{"formula": "ζ-Fe2N-type ditungsten carbide", "case": "isolated Co impurity", "xc": "r2SCAN", "remark": "it replaces W; with a chemical potential of 0.0 eV for the replaced atom", "heat of solution from its element [eV]": 1.00}